Calculated properties

* permingeatite (Cu3SbSe4): r2SCAN+rVV10 cell volume (Z = 2) 356.8 Å³
* CoBa2Ge (R3m): r2SCAN cell volume (hexagonal axes, 12 atoms) 420.7 Å³
* CuAlSnS4 (Imma): r2SCAN+rVV10 cell volume (Z = 4) 525.6 Å³
* NiCo2Cu (I4/mmm): PBE cell volume (8 atoms) 89.33 Å³
* PdCuZnAl (F-43m): LDA cell volume 207.6 Å³, number of atoms in the cell 16
* PbCdMnFe (P4mm): PBEsol cell volume (Z = 1) 69.56 Å³, volume per atom 17.39 Å³
* Nb3CoAl3Ge2 (P-62m): LDA cell volume 131.8 Å³, number of formula units Z 1
* ScZrBi (P4/nmm): MACE-MPA-0 (machine-learned potential) cell volume (6 atoms) 146.7 Å³
* NbNS4 (P-1): vdW-DF-cx cell volume 271.2 Å³, number of atoms in the cell 12, volume per atom 22.60 Å³
* PbCoIrO6 (P-31m): MACE-MPA-0 (machine-learned potential) cell volume 221.9 Å³, number of formula units Z 2
* Cd3Pb3SeTe5 (Cm): MACE-MPA-0 (machine-learned potential) cell volume (Z = 2) 809.4 Å³
* V(BF4)2 (C2/m): r2SCAN+U+rVV10 cell volume (Z = 2) 252.1 Å³